Crystal  Symmetry  Method  Electron band mass [mₑ]
CsAgHfCl₆  P3̄1c  r²SCAN+rVV10  5.10